DFT results

* Sr2CaSe3 (space group P-3m1): SOGGA static permittivity 11.6
* MgCdSi2As4 (space group I-4): r²SCAN + spin-orbit coupling undoped conductivity over relaxation time (a, 900 K) 0.00051 ×10¹⁸ per Ω m s, undoped conductivity over relaxation time (c, 900 K) 0.00043 ×10¹⁸ per Ω m s
* amorphous Fe67B17P16: r2SCAN (remark: a learned potential made the glass) density 6.864 g/cm³, mean coordination 11.4, mean bond length 2.454 Å, formation energy -0.0979 eV/atom
* Sc2ZrInB (space group #123): r2SCAN plasma frequency 1.62 eV, rms Fermi velocity 2.91 ×10⁵ m/s, resistivity times mean free path 56.4 ×10⁻¹⁶ Ω m², lowest plasma frequency 1.28 eV, highest plasma frequency 2.15 eV, resistivity times mean free path along best axis 33.6 ×10⁻¹⁶ Ω m²
* p-chloranil (C6Cl4O2), pressure: 4.5 GPa: HLE16 hole mass (harmonic mean over directions) 2.360 m_e
* YNbO2(SeO3)2 (space group #14): HSE06 energy of formation -1.97 eV/atom
* Mn4B3N (space group #187): r2SCAN largest atomic moment 1.64 μB, magnetisation 0.00 T, size of the spin polarisation at Fermi level 3 %
* BaPdTeO6 (space group #149): r2SCAN energy above hull 0.0 meV/atom, cohesive energy 4.34 eV/atom, density 5.63 g/cm³, formation energy with spin-orbit coupling -1.506 eV/atom
* ScRh4Sn2 (space group #166): r2SCAN permittivity at 633 nm (ε1) -0.77, permittivity at 633 nm (ε2) 16
* hexagonal C(0001) on top of Bi3Se4(0001): r²SCAN+rVV10 work of separation 0.286 J/m², shortest distance across 3.69 Å, contact potential -0.307 eV
* CaCuCo2F8 (space group #65): r²SCAN+U shifted to the HSE06 gap onset of direct absorption at 1 per μm 3.74 eV, computed onset above band gap 0.43 eV, onset of direct absorption at 10 per μm 4.82 eV, direct absorption at 589 nm 0.00 per μm, efficiency of an ideal solar cell 0.5 μm thick by direct absorption 0.5 %
* Na2PdS2 (space group #36): PBEsol (remark: without LO-TO splitting) top optical phonon 331 cm-1
* Li2LuYSe4 (space group #10): MGGAC (remark: doubtful) mean electron mass 0.46 m_e
* Tb3WO6(BO3) (space group P63), at 600 K: r2SCAN frequency below which heat is carried (50%) 48 cm-1, frequency below which heat is carried (90%) 216 cm-1
* SrCaZnP2 (space group #36), vacancy on the P sublattice, Wyckoff position 4a at (0, 0.42, 0.8), chemical potentials most favourable to the defect: r²SCAN with HSE06 band edges (remark: further charges may be stable) formation energy with Fermi level in mid gap 1.03 eV
* iron orthovanadate (FeVO4) (space group #12): r²SCAN+U energy above hull 28 meV/atom, density 4.05 g/cm³; vs expt.: FeVO4 (phase not stated): density 3.65 g/cm³ (crystalline phase)
* NiMnTe4 (space group #10): r²SCAN+rVV10 bulk modulus 44 GPa
* MgPd6Bi (space group P4/mmm): r2SCAN electron phonon coupling lambda 0.29, three lowest branches share of lambda 34 %, superconducting temperature 0.00 K, superconducting temperature anisotropic 0.00 K, Sommerfeld coefficient with phonon enhancement 15 mJ/(K² mol of formula units), states of both spins at Fermi level 0.60 per eV per atom
* NaTl2VCl6 (space group #12): r²SCAN+U+rVV10 electron density of states mass 9.5 m_e, effective density of conduction states at 300 K 7.4e+20 per cm³, distance to the next conduction band of its spin 1.19 eV, hole mass 5.4 m_e, hole density of states mass 9.1 m_e, effective density of valence states at 300 K 6.9e+20 per cm³
* amorphous C50Si50 at 2.539 g/cm³: r²SCAN+rVV10 (remark: a learned potential made the glass; the glass is under strong stress) Cahill-Pohl minimum thermal conductivity at 300 K 1.5 W/(m K), Cahill-Pohl minimum thermal conductivity at high temperature 2.3 W/(m K), longitudinal speed of sound 9.78 km/s, transverse speed of sound 6.39 km/s
* LaCu3Ti4O12 (space group #204): r²SCAN+U net moment 0.10 μB/atom
* Ca3Co/a-HfSiO4 interface: r2SCAN (remark: a learned potential made the glass; this method failed a lab check: effective work function on HfO₂) effective work function 3.525 eV
* Zr2TaSe6 (space group #12), two-dimensional crystal, 2-layer: r²SCAN+D3(BJ) cleavage energy 0.38 J/m2
* Sc11Mg9Co4 (space group #65): r2SCAN site moments (Co) 1.39 μB